DFT results

DFT-r2SCAN run on CoMn2Te4 in Fd-3m, No. 227 finished: Co 3d projected DOS at the Fermi level (states/eV per Co atom) = 0.92, Mn 3d projected DOS at the Fermi level (states/eV per Mn atom) = 0.20, Te 5s projected DOS at the Fermi level (states/eV per Te atom) = 0.013, Te 5p projected DOS at the Fermi level (states/eV per Te atom) = 0.43
DFT-r2SCAN run on cubic SrTaO3 finished: Sr 4d projected DOS at the Fermi level (states/eV per Sr atom) = 0.065, Ta 5d projected DOS at the Fermi level (states/eV per Ta atom) = 0.89, O 2p projected DOS at the Fermi level (states/eV per O atom) = 0.046
DFT-r2SCAN run on Pr3Ni4Ge4 in Immm, No. 71 finished: Pr 5d projected DOS at the Fermi level (states/eV per Pr atom) = 0.78, Ni 3d projected DOS at the Fermi level (states/eV per Ni atom) = 0.75, Ge 4s projected DOS at the Fermi level (states/eV per Ge atom) = 0.021, Ge 4p projected DOS at the Fermi level (states/eV per Ge atom) = 0.47
DFT-r2SCAN run on AgZnIn in P4/nmm, No. 129 finished: Ag 4d projected DOS at the Fermi level (states/eV per Ag atom) = 0.031, Zn 3d projected DOS at the Fermi level (states/eV per Zn atom) = 0.004, In 5s projected DOS at the Fermi level (states/eV per In atom) = 0.091, In 5p projected DOS at the Fermi level (states/eV per In atom) = 0.30